Simulation summary

With r2SCAN+rVV10, we obtain for Bi3AsTe3 [P21/m] a cell volume of 467.9 Å³, a number of formula units Z of 2 and a volume per atom of 33.42 Å³.

With DFT-PBE, we obtain for rhenium(VI) oxide [P6_322] a cell volume of 92.96 Å³ and a number of formula units Z of 2.

With DFT-r2SCAN, we obtain for F2O10PbTa3TeTl [P2_12_12_1] a cell volume of 1122 Å³, a number of atoms in the cell of 72 and a volume per atom of 15.58 Å³.

Calculations on Hg2CuTi-type CoGeMn2 with r2SCAN-L (remark: doubtful) yield a cell volume (Z = 4) of 188.5 Å³.

With DFT-r2SCAN, we obtain for titanium monosilicide [P2_13] a cell volume (Z = 4) of 122.0 Å³.

With TM, we obtain for W3Ru3AgAl [Pmm2] a cell volume of 119.8 Å³ and a number of atoms in the cell of 8.

Calculations on O9ReW2 [Cmmm] with PET-OMAD-S (machine-learned potential) yield a cell volume of 326.2 Å³, a number of formula units Z of 2 and a volume per atom of 13.59 Å³.

With DFT-r2SCAN, we obtain for Al3TaTi4 [P4/mmm] a cell volume (Z = 1) of 130.9 Å³.

With MACE-MPA-0 (machine-learned potential), we obtain for NaLi2Zr3Rh3Sn3 [Imm2] a cell volume (Z = 2) of 413.5 Å³.

With PBE+D3(BJ), we obtain for gallium monoarsenide a cell volume (Z = 4) of 183.3 Å³ and a volume per atom of 22.91 Å³.

Calculations on C3Ge7Si6 [R3m] with MACE-MPA-0 (machine-learned potential) yield a cell volume (hexagonal axes, Z = 3) of 858.2 Å³.

With optB88-vdW, we obtain for Ir4SiZn3 [I4/mmm] a cell volume (Z = 2) of 220.2 Å³ and a volume per atom of 13.76 Å³.

Calculations on V6IrGa [Pm-3] with DFT-r2SCAN yield a cell volume (Z = 1) of 107.2 Å³.

With SevenNet-0+D3(BJ) (machine-learned potential), we obtain for MgMnS2 [P-4m2] a cell volume of 86.00 Å³, a number of atoms in the cell of 4 and a volume per atom of 21.50 Å³.

With DFT (LDA), we obtain for AgAl [Pm-3m] a cell volume of 31.45 Å³ and a number of atoms in the cell of 2.

Calculations on AgO2PS2Zn [C2] with DFT-PBEsol yield a cell volume of 244.3 Å³ and a number of formula units Z of 2.